First-principles data

compound, symmetry, case, theory, remark, result
Ca2Mg2GeSi, P4mm, -, r2SCAN meta-GGA, -, average frequency weighted by the Ca partial VDOS 150 cm^-1; average frequency weighted by the Mg partial VDOS 237 cm^-1; average frequency weighted by the Ge partial VDOS 132 cm^-1; average frequency weighted by the Si partial VDOS 221 cm^-1
VMgCuO4, "Cmcm, #63", "antisite Mg on the Cu sublattice, in the growth environment that most promotes this defect", r2SCAN with HSE06 band edges, further charges may be stable, ΔH_f (E_F = E_VBM + E_g/2) 1.08 eV
GaIr5Ta4, "Pmmm, #47", 193Ir Mössbauer spectrum, r2SCAN meta-GGA, -, average isomer shift relative to Ir metal 0.66 mm/s
InLaTeO6, "P-31c, #163", "(10-10) face, terminated by In (out of InTeO2), with 2 O, TeO2 (out of InTeO2) and 2 O beneath, from the bulk band edges", HSE06 hybrid DFT, -, surface ionisation energy 7.21 eV
tetragonal lanthanum vanadate, -, mobile electrons, r2SCAN + spin-orbit coupling, -, thermoelectric power at 300 K and a carrier density of 1e+18 cm⁻³ -523 μV K⁻¹; thermoelectric power at 300 K and a carrier density of 1e+19 cm⁻³ -326 μV K⁻¹; thermoelectric power at 300 K and a carrier density of 1e+20 cm⁻³ -146 μV K⁻¹; thermoelectric power at 300 K and a carrier density of 1e+21 cm⁻³ -40 μV K⁻¹
HfFe6P4, P-6m2, -, r2SCAN meta-GGA, "metallic, and in good metals electrons carry most of the heat", bulk-to-shear modulus ratio 1.36; longitudinal acoustic velocity 6.20 km s⁻¹; sound velocity v_T (shear mode) 3.78 km s⁻¹; average sound velocity 4.17 km s⁻¹; Debye temperature T_D 546 K; minimum lattice thermal conductivity 1.5 W/m-K
Ga4BaO7, "Pmn21, #31", -, HSE06 hybrid DFT, -, calculated minimum direct band gap 4.547 eV; median of the optical transition energies 11.74 eV
TlLiNa2Br4, "Cmcm, #63", -, r2SCAN+rVV10, -, Li quadrupolar coupling constant C_Q (absolute value) 0.0069 MHz; highest nuclear quadrupole resonance frequency of lithium 0.0035 MHz; EFG tensor eigenvalue V_zz for Tl 2.72 ×10²¹ V/m²; asymmetry parameter η of the Tl EFG tensor 0.74
InGa2NAs2, Imm2, -, r2SCAN meta-GGA, -, electronic DOS in a window of about ±0.2 eV centered on the Fermi energy 0.046 states/eV per atom
RuInBa2O6, "Fm-3m, #225", -, r2SCAN meta-GGA, -, E_above_hull 0.0 meV/atom; cohesive energy 5.20 eV atom⁻¹; mass per unit volume 7.02 g/cm3
CuAg7F12, "R-3, #148", -, HSE06 hybrid DFT, -, calculated band gap in one spin channel 3.29 eV
CoTa2B2, "P4/mbm, #127", -, r2SCAN meta-GGA, -, average volume per atom 11.2 A^3/atom
C6H18Si2Te, "C2/c, #15", -, rVV10, -, reciprocal of the direction-averaged inverse hole effective mass 2.946 m0
Zn6ScLa5, "Immm, #71", -, r2SCAN meta-GGA, -, imaginary part of the interband dielectric function at 0.5 eV 73; imaginary part of the interband dielectric function at 0.75 eV 37; imaginary part of the interband dielectric function at 1 eV 31; imaginary part of the interband dielectric function at 1.25 eV 30; imaginary part of the interband dielectric function at 1.5 eV 27; imaginary part of the interband dielectric function at 2 eV 22
W2MoN3, "R32, #155", -, HSE12s, -, lowest zone-center optical phonon frequency (negative if imaginary) 82.62 cm^-1
Bi2Cu5B4O14, P-1, at 300 K, r2SCAN meta-GGA, -, cubic anharmonicity of the forces at classical thermal amplitudes as a percentage of the harmonic term 14